Simulation summary

According to r2SCAN+D3(BJ), HfZr2TiS8 in #6 has a unit cell volume of 261.2 Å³, a number of formula units Z of 1 and a volume per atom of 21.77 Å³.
At the DFT-r2SCAN level, Fe2VSn in Fm-3m shows a unit cell volume (16 atoms) of 220.3 Å³.
At the DFT-r2SCAN level, B2 YAg shows a unit cell volume of 47.74 Å³ and a number of atoms in the cell of 2.
According to DFT-r2SCAN, CaAl2Si2O8 in #147 has a unit cell volume (13 atoms) of 166.5 Å³ and a volume per atom of 12.81 Å³.
According to DFT-PBEsol, Sn3SiO8 in #47 has a unit cell volume of 133.9 Å³ and a number of formula units Z of 1.
According to r2SCAN+rVV10, BiCd2AlO6 in #146 has a unit cell volume (hexagonal axes) of 368.7 Å³ and a number of atoms in the cell of 30.
According to DFT-r2SCAN, Pd4CuIn in #216 has a unit cell volume of 394.0 Å³ and a number of formula units Z of 4.
According to DFT-PBEsol, TaAl2W3 in P4/mmm has a unit cell volume of 93.36 Å³ and a number of atoms in the cell of 6.